Calculated properties

r2SCAN gives Pt2Si2Sr (P4/nmm) a solar absorptivity of a planar surface of 35 %, a plasmonic quality factor −ε1/ε2 at 633 nm of 0.72, a 633 nm reflectivity of 63 %, a visible light transmission (VLT) at 10 nm film thickness of 39 %, a difference in %R between polarizations (λ = 633 nm) of 16 points and an avg. imaginary dielectric constant from band-to-band transitions (800–2500 nm) of 38.5. r2SCAN+rVV10 predicts that Hf3Hg2B4 (P-6m2) has a solar absorptivity of a planar surface of 39 %, a plasmonic quality factor −ε1/ε2 at 1064 nm of 0.00, a 1064 nm reflectivity of 72 %, a visible light transmission (VLT) at 10 nm film thickness of 25 % and a difference in %R between polarizations (λ = 1064 nm) of 6 points. r2SCAN predicts that GaHgMg2 (Fm-3m) has a solar absorptivity of a planar surface of 11 %, a plasmonic quality factor −ε1/ε2 at 800 nm of 7.10, a 800 nm reflectivity of 96 %, a visible light transmission (VLT) at 10 nm film thickness of 42 % and a difference in %R between polarizations (λ = 800 nm) of 0 points. r2SCAN gives Sc2RuHg (P4/mmm) a solar absorptivity of a planar surface of 45 %, a plasmonic quality factor −ε1/ε2 at 633 nm of 0.04, a 633 nm reflectivity of 50 %, a visible light transmission (VLT) at 10 nm film thickness of 34 %, a difference in %R between polarizations (λ = 633 nm) of 0 points and a ratio of the second-largest to the largest principal plasma energy of 0.73. r2SCAN predicts that In3Pd2 (P-3m1) has a solar absorptivity of a planar surface of 39 %, a plasmonic quality factor −ε1/ε2 at 800 nm of 0.00, a 800 nm reflectivity of 55 % and a visible light transmission (VLT) at 10 nm film thickness of 23 %. r2SCAN+rVV10 gives rock-salt yttrium monotelluride a solar absorptivity of a planar surface of 41 %, a plasmonic quality factor −ε1/ε2 at 532 nm of 0.03, a 532 nm reflectivity of 22 % and a visible light transmission (VLT) at 10 nm film thickness of 77 %. r2SCAN predicts that AuGa (Pnma) has a solar absorptivity of a planar surface of 27 %, a plasmonic quality factor −ε1/ε2 at 633 nm of 0.63, a 633 nm reflectivity of 74 %, a visible light transmission (VLT) at 10 nm film thickness of 13 %, a difference in %R between polarizations (λ = 633 nm) of 10 points and an avg. imaginary dielectric constant from band-to-band transitions (800–2500 nm) of 47.1. r2SCAN+rVV10 predicts that Ta2Te (P4/nmm) has a solar absorptivity of a planar surface of 48 %, a plasmonic quality factor −ε1/ε2 at 633 nm of 0.00, a 633 nm reflectivity of 53 %, a visible light transmission (VLT) at 10 nm film thickness of 22 % and a difference in %R between polarizations (λ = 633 nm) of 5 points. r2SCAN gives Mg2AuGa (Fm-3m) a solar absorptivity of a planar surface of 11 %, a plasmonic quality factor −ε1/ε2 at 555 nm of 3.89, a 555 nm reflectivity of 91 %, a visible light transmission (VLT) at 10 nm film thickness of 29 % and a difference in %R between polarizations (λ = 555 nm) of 0 points. r2SCAN predicts that Mg2RhAl (F-43m) has a solar absorptivity of a planar surface of 36 %, a plasmonic quality factor −ε1/ε2 at 633 nm of 0.00, a 633 nm reflectivity of 33 %, a visible light transmission (VLT) at 10 nm film thickness of 42 %, a difference in %R between polarizations (λ = 633 nm) of 0 points and a ratio of the second-largest to the largest principal plasma energy of 1. r2SCAN+rVV10 predicts that Bi2NaTl (Fm-3m) has a solar absorptivity of a planar surface of 27 %, a plasmonic quality factor −ε1/ε2 at 800 nm of 1.45 and a ratio of the second-largest to the largest principal plasma energy of 1. r2SCAN gives Pb2Pd (I4/mcm) a solar absorptivity of a planar surface of 29 %, a plasmonic quality factor −ε1/ε2 at 532 nm of 0.54, a 532 nm reflectivity of 65 % and a visible light transmission (VLT) at 10 nm film thickness of 20 %. r2SCAN+rVV10 gives BaBi2Pd (P4/nmm) a solar absorptivity of a planar surface of 43 %, a plasmonic quality factor −ε1/ε2 at 633 nm of 0.36 and a 633 nm reflectivity of 50 %. r2SCAN gives Pd8Pt11Zn5 (P4/mmm) a solar absorptivity of a planar surface of 29 %, a plasmonic quality factor −ε1/ε2 at 633 nm of 0.67, a 633 nm reflectivity of 69 %, a visible light transmission (VLT) at 10 nm film thickness of 22 %, a difference in %R between polarizations (λ = 633 nm) of 6 points and a ratio of the second-largest to the largest principal plasma energy of 1. r2SCAN predicts that Cu3FeS8 (R-3) has a solar absorptivity of a planar surface of 63 %, a plasmonic quality factor −ε1/ε2 at 633 nm of 0.00, a 633 nm reflectivity of 30 %, a visible light transmission (VLT) at 10 nm film thickness of 55 %, a difference in %R between polarizations (λ = 633 nm) of 9 points and a ratio of the second-largest to the largest principal plasma energy of 1. r2SCAN predicts that ThSi2 (thorium disilicide) (P6/mmm) has a solar absorptivity of a planar surface of 31 %, a plasmonic quality factor −ε1/ε2 at 633 nm of 0.84, a 633 nm reflectivity of 66 %, a difference in %R between polarizations (λ = 633 nm) of 37 points and a ratio of the second-largest to the largest principal plasma energy of 1. r2SCAN+rVV10 gives BaSi3 (P63/mmc) a solar absorptivity of a planar surface of 47 %, a plasmonic quality factor −ε1/ε2 at 555 nm of 0.00, a 555 nm reflectivity of 50 % and a difference in %R between polarizations (λ = 555 nm) of 32 points. r2SCAN gives Ba7NiAl6Si7 (P-6m2) a solar absorptivity of a planar surface of 60 %, a plasmonic quality factor −ε1/ε2 at 555 nm of 0.00, a 555 nm reflectivity of 36 %, a visible light transmission (VLT) at 10 nm film thickness of 39 %, a difference in %R between polarizations (λ = 555 nm) of 5 points and a ratio of the second-largest to the largest principal plasma energy of 1. r2SCAN+rVV10 predicts that BaNiSb3 (Pm-3m) has a solar absorptivity of a planar surface of 32 %, a plasmonic quality factor −ε1/ε2 at 633 nm of 0.73, a 633 nm reflectivity of 65 %, a visible light transmission (VLT) at 10 nm film thickness of 35 %, a difference in %R between polarizations (λ = 633 nm) of 0 points and a ratio of the second-largest to the largest principal plasma energy of 1. r2SCAN+rVV10 gives Bi2BrLiSr (I4/mmm) a solar absorptivity of a planar surface of 34 %, a plasmonic quality factor −ε1/ε2 at 633 nm of 5.79, a 633 nm reflectivity of 70 %, a visible light transmission (VLT) at 10 nm film thickness of 81 % and a difference in %R between polarizations (λ = 633 nm) of 74 points. r2SCAN predicts that Au3Ca2 (I4/mmm) has a solar absorptivity of a planar surface of 39 %, a plasmonic quality factor −ε1/ε2 at 633 nm of 0.19, a 633 nm reflectivity of 61 %, a visible light transmission (VLT) at 10 nm film thickness of 30 %, a difference in %R between polarizations (λ = 633 nm) of 15 points and a ratio of the second-largest to the largest principal plasma energy of 1. r2SCAN gives TiMoTc2 (Fm-3m) a solar absorptivity of a planar surface of 36 %, a plasmonic quality factor −ε1/ε2 at 633 nm of 0.00, a 633 nm reflectivity of 63 %, a visible light transmission (VLT) at 10 nm film thickness of 12 %, a difference in %R between polarizations (λ = 633 nm) of 0 points and an avg. imaginary dielectric constant from band-to-band transitions (800–2500 nm) of 49.6. r2SCAN predicts that AlBaCu2 (R-3m) has a solar absorptivity of a planar surface of 39 %, a plasmonic quality factor −ε1/ε2 at 633 nm of 0.97, a 633 nm reflectivity of 67 % and a visible light transmission (VLT) at 10 nm film thickness of 50 %. r2SCAN+rVV10 gives CaPtP (P63/mmc) a solar absorptivity of a planar surface of 45 %, a plasmonic quality factor −ε1/ε2 at 633 nm of 1.25 and a 633 nm reflectivity of 62 %.